First-principles data

Within the Bethe-Salpeter equation (on r2SCAN's bands), rhombohedral neodymium oxide fluoride is found to have a BSE-calculated electron–hole binding energy of the lowest-lying spin-singlet exciton of 1.096 eV, an E(first bright exciton) − E(S1) of 290 meV, an energy difference ΔE between the first non-dark singlet state and the lowest singlet state of 290 meV, a total oscillator strength of the lowest bright exciton of 0.15 per nm³, a first bright exciton's oscillator strength in its most strongly absorbed polarisation of 0.5 per nm³ and an exciton singlet–triplet splitting of 95.5 meV. Within the Bethe-Salpeter equation (on r2SCAN's bands), cubic Ba₃WN₄ (I4̄3m) is found to have a BSE-calculated electron–hole binding energy of the lowest-lying spin-singlet exciton of 0.204 eV, an exciton singlet–triplet splitting of 18.9 meV, a first bright exciton's oscillator strength in its most strongly absorbed polarisation of 0.7 per nm³, a total oscillator strength of the lowest bright exciton of 0.68 per nm³, an energy difference ΔE between the first non-dark singlet state and the lowest singlet state of 3 meV and an energy difference ΔE between the lowest bright exciton and the lowest singlet state of 3.0 meV. Within the Bethe-Salpeter equation (on r2SCAN's bands), rhombohedral Ba₆NiHf₅O₁₈ (R3̄m) is found to have a BSE-calculated electron–hole binding energy of the lowest-lying spin-singlet exciton of 1.821 eV, an E(first bright exciton) − E(S1) of 1085 meV, an energy difference ΔE between the first non-dark singlet state and the lowest singlet state of 1085 meV and an exciton singlet–triplet splitting of 494.2 meV.